DFT results

Crystal & Functional & Ideal work of separation (unrelaxed) [J/m^2] & Interface distance d [Å] & Contact work function [eV] & Vacuum level with the sheet relative to that without it [eV] \\
\hline
TiSe$_2$/monolayer MoSe$_2$ contact & r2SCAN+rVV10 & 0.287 & 3.434 & 5.480 & -0.129 \\
Nb(110)/monolayer WS$_2$ contact & r2SCAN+rVV10 & 1.887 & 2.043 & 4.684 & -0.149 \\